First-principles data

Compound & Symmetry & Functional & Result \\
\hline
Y5Bi4Te & I4/m & r²SCAN+rVV10 & cell volume V (20 atoms) 614.4 Å³ \\
triclinic In$_{2}$Rb$_{4}$S$_{5}$ & P-1 & r²SCAN+rVV10 & unit cell volume (Z = 2) 684.9 Å³ \\
Li2SrTiS4 & I-42m & r2SCAN & unit cell volume 345.1 Å³; number of formula units Z 2; volume per atom 21.57 Å³ \\
orthorhombic Ba$_{2}$InP$_{2}$ & Cmc2$_{1}$ & PBEsol & unit cell volume 614.7 Å³; number of atoms in the cell 20 \\
rhombohedral LaP$_{2}$Sc & R-3m & PET-MAD-S 1.6 (machine-learned potential) & unit cell volume (hexagonal axes) 275.3 Å³; number of atoms in the cell 12 \\
Y4Bi2NbSbO14 & C2/m & PBE & unit-cell volume (44 atoms) 621.5 Å³; volume per atom 14.13 Å³ \\
Hf3Zr3PdSb2 & P-62m & mBEEF & unit cell volume (9 atoms) 189.1 Å³ \\
tetragonal CdCl$_{2}$ (cadmium chloride) & P4$_{2}$/mnm & r2SCAN & volume of the conventional unit cell 152.7 Å³; number of atoms in the cell 6 \\
rhombohedral Cu$_{3}$Mg$_{2}$Pd & R-3m & EAM (force field) & unit cell volume (hexagonal axes) 282.9 Å³; number of atoms in the cell 18 \\
triclinic SSe$_{3}$TiZr & P1 & rVV10 & unit-cell volume 142.3 Å³; number of formula units Z 1 \\
tetragonal CuInNi$_{2}$ & P4/mmm & LDA & unit cell volume (Z = 1) 49.17 Å³ \\
monoclinic LiNaO$_{2}$Zn & C2/m & r²SCAN+D3(BJ) & volume of the unit cell (20 atoms) 224.6 Å³ \\
triclinic Br$_{3}$INb$_{2}$O$_{2}$ & P1 & r²SCAN+D4 & unit-cell volume 197.8 Å³; number of atoms in the cell 8 \\
cubic F$_{6}$NbSr & Fm-3m & PET-OMat-S (machine-learned potential) & unit cell volume 702.6 Å³; number of atoms in the cell 32 \\
monoclinic NiTeTl & C2/m & PBEsol & unit cell volume 282.9 Å³; number of formula units Z 4 \\
V2Si3Ge & Amm2 & PET-OMAD-S (machine-learned potential) & unit cell volume 155.2 Å³; number of atoms in the cell 12 \\
monoclinic BaCa$_{2}$Sn$_{4}$SrZn$_{4}$ & C2/m & PET-OMat-S (machine-learned potential) & unit-cell volume 660.7 Å³; number of formula units Z 2 \\
tetragonal Ir$_{8}$NiRh & P4/m & r2SCAN & volume of the conventional unit cell (Z = 1) 138.5 Å³ \\
orthorhombic LiPb$_{2}$SbSe$_{4}$ & Imma & r²SCAN+rVV10 & cell volume V 822.7 Å³; number of atoms in the cell 32; volume per atom 25.71 Å³ \\
LaSc2Zn & P4mm & AM05 & cell volume V (4 atoms) 96.79 Å³ \\
cubic GaSn$_{3}$ & Pm-3m & PBEsol & cell volume V (4 atoms) 98.30 Å³ \\
Rb2NaScSb2 & P-4m2 & r2SCAN & unit-cell volume 216.8 Å³; number of formula units Z 1; volume per atom 36.13 Å³ \\
Pb3HgBr6 & P21/m & r2SCAN & unit cell volume 668.2 Å³; number of formula units Z 2 \\
cubic Li$_{3}$VO$_{4}$ (lithium orthovanadate) & P-43m & PET-OMat-S (machine-learned potential) & unit-cell volume 87.34 Å³; number of formula units Z 1 \\